Simulation summary

Calculations on Au6InSb [P4/mmm] with DFT (r2SCAN) yield a ħω_p of 5.92 eV, an rms Fermi velocity ⟨v_F²⟩^(1/2) of 8.59 ×10⁵ m/s, a resistivity–mean free path product (ρλ) of 12.6 ×10⁻¹⁶ Ω m², a smallest principal plasma frequency of 5.12 eV, a maximum plasma frequency of 6.29 eV and a ρλ product along the best axis of 11.4 ×10⁻¹⁶ Ω m².

With r2SCAN+rVV10, we obtain for BaSn3As3 [R-3, no. 148] an ε2 at 0.5 eV excluding the intraband (Drude) term of 9.2, an ε2 at 0.75 eV excluding the intraband (Drude) term of 9.3, an ε2 at 1 eV excluding the intraband (Drude) term of 11, an ε2 at 1.25 eV excluding the intraband (Drude) term of 5.5, an ε2 at 1.5 eV excluding the intraband (Drude) term of 6.3 and an ε2 at 2 eV excluding the intraband (Drude) term of 5.0.

Calculations on Ga2AlPSb2 [P3m1, no. 156] with DFT-PBEsol yield an average volume per atom of 25.9 Å^3/atom.

Calculations on PdGeSeS2 [C2/m, no. 12] (evaluated at temperature T = 600 K) with r2SCAN+rVV10 yield a cutoff frequency for 50% of the phonon heat transport of 64 cm⁻¹ and a cutoff frequency for 90% of the phonon heat transport of 131 cm⁻¹.